Computed values

[DFT (LDA)] B₂AsP (Cm): unit-cell volume = 196.5 Å³, number of atoms in the cell = 16
[DFT-PBEsol] Au₃In₂ (R3̄m): cell volume V (hexagonal axes, Z = 3) = 322.3 Å³
[DFT-PBEsol] Mo₃Ir (Pmm2): cell volume = 59.91 Å³, number of formula units Z = 1
[rVV10] ordered MgCl₀.₅I₁.₅ (Pm): unit-cell volume (6 atoms) = 192.8 Å³
[DFT-PBEsol] Ir₆LiAl₅ (Cmmm): cell volume V = 314.5 Å³, number of formula units Z = 2, volume per atom = 13.11 Å³
[DFT-r2SCAN] TiNbGe₂Sb₂ (P4mm): unit cell volume (Z = 1) = 113.8 Å³
[DFT-PBEsol] Zr₄RuRh (P4/mmm): cell volume V (6 atoms) = 111.3 Å³, volume per atom = 18.55 Å³
[SevenNet-0 (machine-learned potential)] NaBiSn₂O₆ (R3): volume of the unit cell (hexagonal axes) = 404.4 Å³, number of formula units Z = 3, volume per atom = 13.48 Å³
[DFT-PBEsol] Nb₅Ga₃ (I4/mcm): conventional cell volume (32 atoms) = 526.4 Å³
[DFT-r2SCAN] CrNi₆Pd (P4/mmm): unit-cell volume (Z = 1) = 91.20 Å³, volume per atom = 11.40 Å³
[DFT-r2SCAN] HfZrCN (P3m1): unit cell volume (Z = 1) = 49.34 Å³, volume per atom = 12.33 Å³
[DFT-PBEsol] Ti₄Cu₃PtAl₈ (I4/mmm): cell volume (32 atoms) = 464.1 Å³, volume per atom = 14.50 Å³
[DFT-HSE06] ordered Ba₀.₅Ca₀.₅AuAs₀.₅P₀.₅ (C2/m): volume of the unit cell = 575.2 Å³, number of atoms in the cell = 24
[DFT-HSE06] NbCo₂ (P6₃/mmc) (remark: doubtful): conventional cell volume = 162.6 Å³, number of atoms in the cell = 12
[DFT-r2SCAN] Ba2GaAl7 (P-4m2): unit cell volume = 234.8 Å³, number of formula units Z = 1
[DFT (LDA)] BaZnInGa₂ (Imm2): unit-cell volume = 222.6 Å³, number of formula units Z = 2
[DFT-r2SCAN] CaY₂SnO₆ (R3̄): unit-cell volume (hexagonal axes) = 422.1 Å³, number of atoms in the cell = 30
[DFT-PBEsol] Na₂Cu₂WO₆ (C2/m): conventional cell volume = 270.2 Å³, number of atoms in the cell = 22
[DFT-r2SCAN] full-Heusler CsK₂Sb: cell volume V = 646.5 Å³, number of formula units Z = 4
[PET-OMat-S (machine-learned potential)] TiTaCo₆ (Fm3̄m): conventional cell volume (32 atoms) = 376.0 Å³
[DFT-HSE06] LaSnO (P3̄m1): unit cell volume (Z = 2) = 142.3 Å³
[DFT-PBEsol] Sc2Y (R-3m): conventional cell volume (hexagonal axes) = 232.2 Å³, number of formula units Z = 3
[PBEsol+D3(BJ)] Cd₃ZnSe₃Te (P3m1): volume of the conventional unit cell = 216.6 Å³, number of formula units Z = 1
[MACE-MPA-0+D3(BJ) (machine-learned potential)] YAlN₂ (P3m1): conventional cell volume = 56.42 Å³, number of atoms in the cell = 4
[r²SCAN+rVV10] Tl₂HgO₂ (R3̄m): cell volume (hexagonal axes, 15 atoms) = 336.6 Å³
[BEEF-vdW] CsDyCdSe₃ (Cmcm): volume of the unit cell = 801.4 Å³, number of atoms in the cell = 24
[DFT-r2SCAN] SmZn5 (P6/mmm): cell volume = 104.7 Å³, number of formula units Z = 1
[DFT-r2SCAN] MoOsIr (P2₁/m): conventional cell volume = 173.9 Å³, number of atoms in the cell = 12
[DFT-r2SCAN] ordered Hf₀.₅Ti₀.₅Br₃ (Fm3̄m) (remark: not the ground state): unit cell volume = 1155 Å³, number of atoms in the cell = 32
[DFT-HSE06] Ti₈Ni₂CuAg (I4/mmm): unit-cell volume = 368.2 Å³, number of atoms in the cell = 24
[DFT-PBEsol] CrTa₄ZrB₆ (P2/m): unit cell volume (12 atoms) = 140.3 Å³
[DFT-r2SCAN] SrAg₂TeO₆ (P2₁/c): unit-cell volume (Z = 2) = 272.2 Å³